| compound | space group | functional | result |
|---|---|---|---|
| Lu₂CaO₄ | Fd3̄m | r²SCAN | unit cell volume (Z = 8) 837.8 Å³; volume per atom 14.96 Å³ |
| In₂Pd₄CaSr | P6̄m2 | r²SCAN | unit cell volume 176.7 Å³; number of formula units Z 1 |
| NaSbS₂ | C2/c | GGA-PBEsol | volume of the unit cell (16 atoms) 368.1 Å³; volume per atom 23.01 Å³ |
| WSeS | P6̄m2 | optB86b-vdW | conventional cell volume 115.7 Å³; number of atoms in the cell 6 |